crystal  symmetry  theory  remark  result
monoclinic ordered Sn0.5Ge0.5SeS  P2/m  DFT-LDA  -  volume of the conventional unit cell (6 atoms) 132.6 Å³; volume per atom 22.10 Å³
In3BP4  P-43m  GGA-PBE  -  volume of the conventional unit cell 175.6 Å³; number of formula units Z 1; volume per atom 21.95 Å³
trigonal CoNi2O3  P-3m1  rigid-ion Morse (force field)  -  volume of the conventional unit cell (Z = 1) 55.83 Å³
trigonal CsLuCdBr6  P312  DFT-LDA  -  volume of the conventional unit cell 328.2 Å³; number of formula units Z 1; volume per atom 36.47 Å³
Sc3InO6  Pcca  HSE06 hybrid DFT  -  volume of the conventional unit cell 972.8 Å³; number of formula units Z 8
tetragonal Mg3ZnO4  P4/mmm  PET-OMat-S (machine-learned potential)  -  volume of the conventional unit cell 78.34 Å³; number of formula units Z 1
antifluorite K2S  -  optB88-vdW  -  volume of the conventional unit cell (12 atoms) 397.9 Å³; volume per atom 33.16 Å³
2H-WSSe  -  r2SCAN+rVV10  -  volume of the conventional unit cell (Z = 2) 115.7 Å³; volume per atom 19.28 Å³
rhombohedral ScInY2O6  R3  PET-OMat-S (machine-learned potential)  -  volume of the conventional unit cell (hexagonal axes) 407.2 Å³; number of atoms in the cell 30
YPdF7  P21/c  r2SCAN meta-GGA  -  volume of the conventional unit cell (Z = 4) 492.8 Å³
RbLi2(BH4)3  P6222  r2SCAN meta-GGA  -  volume of the conventional unit cell (54 atoms) 537.8 Å³
orthorhombic Y2S3  Fddd  r2SCAN meta-GGA  -  volume of the conventional unit cell 2086 Å³; number of formula units Z 16
orthorhombic La2RhNi2  Immm  HSE06 hybrid DFT  -  volume of the conventional unit cell (Z = 2) 195.2 Å³
ZrSnSe4  Cmmm  PET-OMat-S (machine-learned potential)  -  volume of the conventional unit cell (12 atoms) 333.7 Å³
IrSb2  P21/c  r2SCAN+rVV10  -  volume of the conventional unit cell (12 atoms) 265.4 Å³; volume per atom 22.12 Å³
orthorhombic BaCu2Zn2As3  Cmcm  r2SCAN meta-GGA  -  volume of the conventional unit cell (Z = 4) 634.6 Å³
tetragonal Y4BiP3S4  I-42m  SG4  -  volume of the conventional unit cell (24 atoms) 477.7 Å³
CaAg2S2  P-3m1  r2SCAN meta-GGA  -  volume of the conventional unit cell 103.6 Å³; number of atoms in the cell 5
rhombohedral Na5Si(PO4)3  R3c  GGA-PBEsol  -  volume of the conventional unit cell (hexagonal axes, Z = 6) 1367 Å³
tetragonal ordered Sn0.5Si0.5P  I-42d  PET-MAD-S 1.6 (machine-learned potential)  -  volume of the conventional unit cell (16 atoms) 345.9 Å³; volume per atom 21.62 Å³
triclinic CsSiS3  P-1  HSE06 hybrid DFT  doubtful: the cell's symmetry or starting geometry may have kept it from a lower structure  volume of the conventional unit cell 286.4 Å³; number of formula units Z 2; volume per atom 28.64 Å³
rhombohedral KBiTe2  R-3m  MACE-MPA-0 (machine-learned potential)  -  volume of the conventional unit cell (hexagonal axes, Z = 3) 454.1 Å³
tetragonal CoNiF4  I4/mcm  PBE+U  -  volume of the conventional unit cell (24 atoms) 259.9 Å³
K4ZrO4  P-1  r2SCAN meta-GGA  -  volume of the conventional unit cell 367.9 Å³; number of formula units Z 2